Calculated properties

Formula	Symmetry	Functional	Remark	E_form [eV/atom]
WAl	Pm-3m	r2SCAN	-	0.36
Hf₃O₈W	P4̄m2	PBEsol	-	-2.99
La₂NiZn	P2₁/m	r2SCAN	-	-0.28
distrontium stannate	P4₂/ncm	r2SCAN	-	-2.65
Hf2Ti2NbN5	R-3m	r2SCAN+SOC	doubtful: it includes the strain energy of another functional's geometry	-1.75
CdAlH5	Immm	HSE06	-	0.14
NSc₂Sn₂Ti₂	I4/mmm	r2SCAN	-	-1.05
C₄NbTi₄	I4/m	r2SCAN	-	-0.88
Al₂Ga₂Li₅	P3̄m1	PBEsol	-	-0.29
CaHfNa₂O₄	P2/m	r2SCAN	-	-2.90
Ir4Cu3Al	I4/mmm	LDA	doubtful: it includes the strain energy of another functional's geometry	0.02
CdF₆Si	R3̄	r2SCAN	-	-3.09